Computed values

Crystal  Space group  System  Functional  Remark  Result
Fe2Pd9Zn  P4/mmm, #123  -  r²SCAN  -  distance between the nearest iron and palladium atoms 2.68 angstrom; Pd–Pd nearest-neighbor distance 2.72 angstrom; distance between the nearest palladium and zinc atoms 2.73 angstrom
CdPuF5  C2/c, #15  -  r²SCAN  -  m*_DOS (electrons) 14 mₑ; NC (300 K) 1.3e+21 cm^-3; energy of the next same-spin conduction band above the lowest conduction band 0.00 eV; E_CBM(opposite spin) − E_CBM 0.25 eV; density-of-states mass md* for holes 28 mₑ; effective density of states in the valence band at 300 K 3.7e+21 cm^-3
CrMn3  P-4m2, #115  -  r²SCAN  -  unscreened plasma energy of the conduction electrons 2.71 eV; minimum unscreened ħω_p over polarizations 2.62 eV; lowest plasmon excitation energy 12.21 eV; fraction of incident sunlight absorbed by an opaque specimen 47 %; visible light transmittance of a 10 nm film 24 %; spectral width of the indefinite-permittivity range 0.00 eV
In2MoO6  P4_2/mnm, #136  V(Mo)  r²SCAN with HSE06 band edges  further charges may be stable  transition level ε(4+/3+) measured from the VBM 0.58 eV; transition level ε(4+/3+) measured down from the CBM 1.73 eV; transition level ε(3+/+) measured from the VBM 1.12 eV; transition level ε(3+/+) measured down from the CBM 1.19 eV; transition level ε(+/0) measured from the VBM 1.33 eV; transition level ε(+/0) measured down from the CBM 0.98 eV
Co2ZrSiGe  Cmme, #67  2/2 superlattice  MACE-MPA-0 (machine-learned potential)  -  incompressibility 188 GPa
Pd5CdAs  P4/mmm, #123  -  r²SCAN  -  lightness (L*) 82; CIE 1976 a* coordinate -1; b* coordinate in CIELAB colour space 2; C*ab 3
Hf2N2S  P-3m1  (10-10) surface, ending in half a plane of S over HfN, from the bulk band edges  HSE06  -  conduction band minimum below the vacuum level 4.4 eV
Ca0.125Y0.875VO3  Pnma, #62  disordered solid solution  HSE06  -  calculated electronic band gap 1.4 eV
ordered Ba6Ga1.5Al0.5TeO12  Cmmm, #65  -  r²SCAN+rVV10  -  ρ 6.46 g/cm^3; E_hull (compound itself excluded from the hull) 32 meV atom⁻¹; E_coh 5.36 eV atom⁻¹
Mg24Zr5  I-43m, #217  -  r²SCAN  -  magnetisation μ0M 0.090 T; spin polarisation at the Fermi level -20 %
LiIO4  P2_1/c, #14  -  r²SCAN  -  phonon cutoff frequency 905 1/cm; highest Γ-point LO phonon wavenumber 905 1/cm; phonon band center 366 1/cm; Debye temperature from the mean phonon frequency 701 K; largest gap in the vibrational density of states (VDOS) 364 1/cm; zero-point vibrational energy (ZPVE) 68.0 meV atom⁻¹
hexagonal GaN(10-10) with a SiO2(001) (P4_12_12) overlayer  -  -  r²SCAN+rVV10  -  work of separation 0.611 J/m^2; shortest nearest-neighbor distance across the interface 1.76 angstrom; interface dipole barrier 0.504 eV
Ca3CoC4  C2/m, #12  +0.5% (100) biaxial strain  r²SCAN  -  minimum optical phonon frequency ω_min at the Γ point (imaginary modes negative) 79.13 1/cm
Cs3In2Cl9  R-3c  -  r²SCAN+rVV10  -  energy above hull (E_hull) 0.0 meV atom⁻¹; E_coh 3.33 eV atom⁻¹; ρ 3.79 g/cm^3
Cs2AsH  Cmcm, #63  -  r²SCAN+rVV10  -  m*_DOS (electrons) 0.34 mₑ; NC (300 K) 4.9e+18 cm^-3; splitting between the lowest and second-lowest conduction bands 0.47 eV; valence-band hole effective mass 2.3 mₑ; density-of-states mass md* for holes 4.7 mₑ; effective density of states in the valence band at 300 K 2.6e+20 cm^-3
Ti5N3H2  R-3m  -  r²SCAN  -  orbital-resolved DOS at EF for Ti 3d (eV⁻¹ per Ti atom) 0.83; orbital-resolved DOS at EF for N 2p (eV⁻¹ per N atom) 0.12; orbital-resolved DOS at EF for H 1s (eV⁻¹ per H atom) 0.006
Ca2CuGe2Si  Fmmm, #69  -  r²SCAN  -  shear modulus 50.4 GPa; Young's modulus of elasticity 121 GPa; Poisson's ratio 0.20; ρ 4.18 g/cm^3; incompressibility K 62.7 GPa; universal anisotropy index A^U 0.75
Tl2MnI2Br2  C2/m  -  r²SCAN+U+rVV10  -  calculated electronic band gap 2.9 eV
BiMgZnInO6  R3, #146  -  derived from HSE06 and from an estimate of the branch point (r²SCAN)  -  EBP − E_CBM (shifted) 1.090 eV
TlHPO3  P21/c  holes  r²SCAN + spin-orbit coupling  -  highest power factor normalised by the relaxation time at 300 K 9.1 ×10¹⁰ W/(m K² s); highest power factor normalised by the relaxation time at 600 K 20 ×10¹⁰ W/(m K² s); highest power factor normalised by the relaxation time at 900 K 25 ×10¹⁰ W/(m K² s)
K3BiS3 (100) surface  P2_13, #198  -  r²SCAN+rVV10  -  γ_surf 0.4 J/m^2
SrLuCuS3  Cmcm, #63  V(S), on the 8f position with (x, y, z) = (0, 0.37, 0.56)  r²SCAN with HSE06 band edges  further charges may be stable  no. of unpaired electrons for defect charge +2 0.00; no. of unpaired electrons for defect charge +1 1; no. of unpaired electrons for defect charge 0 0.00
LaCeRu2Sn2  Cm, #8  -  r²SCAN  -  cell volume per atom 24 Å³ per atom
In3Ga2N5  I-4m2  -  PET-OMAD-S (machine-learned potential)  -  elastic modulus C44 89.75 GPa; polycrystalline Poisson's ratio ν (Hill average) 0.309; estimated Vickers hardness (empirical correlation) 9.739 GPa; polycrystalline P-wave velocity 5.909 km s⁻¹; transverse wave speed cT in a polycrystalline solid 3.107 km s⁻¹; Debye temperature from elastic constants 431.6 K
In3Ga2P2Sb3  C2  Ni substituting for Ga, 1 in 6  PET-OMat-S+D3(BJ) (machine-learned potential)  -  substitutional energy 1.2 eV
Mg5AgIn4 (001) surface  P4/mmm, #123  terminated by Mg over In, Mg and Ag  r²SCAN  -  electron work function 3.8 eV
Sc3Rh2PdSn3  P-62m  -  r²SCAN  -  shear modulus 51.2 GPa; Young's modulus of elasticity 135 GPa; Poisson's ratio 0.32; ρ 7.87 g/cm^3; incompressibility K 119 GPa; universal anisotropy index A^U 0.67
Ru6Cu3Sb8  P-3m1, #164  -  r²SCAN  -  average Bader volume per Ru atom 17.2 Å³; average Bader volume per Cu atom 12.8 Å³; average Bader volume per Sb atom 22.0 Å³
TiTa4W  C2/m, #12  -  r²SCAN  -  imaginary part of the interband dielectric function at 0.5 eV 119; imaginary part of the interband dielectric function at 0.75 eV 70; imaginary part of the interband dielectric function at 1 eV 41; imaginary part of the interband dielectric function at 1.25 eV 23; imaginary part of the interband dielectric function at 1.5 eV 15; imaginary part of the interband dielectric function at 2 eV 13
CdBr2  R-3m  sheet, 4 layers  HSE06+D3  -  mean nearest-neighbour (NN) spacing 2.792 angstrom; thickness excluding van der Waals radii 22.63 angstrom; average layer spacing d_avg 6.504 angstrom
CaAgGa2Al2  P-3m1, #164  -  r²SCAN  -  Vzz at the Ga nucleus 9.45 ×10²¹ V/m²; electric field gradient asymmetry η at the gallium nucleus 0.00; absolute value of eQV_zz/h at the gallium nucleus 39.1 MHz; highest nuclear quadrupole resonance frequency of gallium 19.5 MHz; Vzz at the Al nucleus 2.22 ×10²¹ V/m²; electric field gradient asymmetry η at the aluminum nucleus 0.00
KLiSnS2  C2/m, #12  -  HSE06  -  calculated electronic band gap 2.4 eV